Computed values

Formula, Space group, Functional, Lowest dynamically stable temperature from SCPH with a PBEsol-corrected potential [K], Static SCPH frequency of the lowest cell-doubling mode at 300 K with a PBEsol-corrected potential [cm⁻¹], Static frequency ω of the lowest-lying q = 0 optical phonon at T = 300 K by SCPH on a PBEsol-corrected potential [cm⁻¹], Static SCPH frequency of the lowest Γ-point optical mode (when that mode is polar) at 300 K with a PBEsol-corrected potential [cm⁻¹], Minimum static SCPH frequency in the superlattice at 300 K with a PBEsol-corrected potential [cm⁻¹], SCPH phonon entropy at 300 K using a machine-learned potential corrected to PBEsol [J/(mol K)]
Sm4O4Se3, Amm2, "self-consistent phonons (a learned potential corrected by PBEsol, on DFT's structure as the potential relaxed it when warm)", 0.0, 16, 40, 40, 16, 322
BiCaKF6, No. 174, "self-consistent phonons (a learned potential corrected by PBEsol, on DFT's structure as the potential relaxed it when warm)", 0.0, 30, 34, 34, 30, 252.9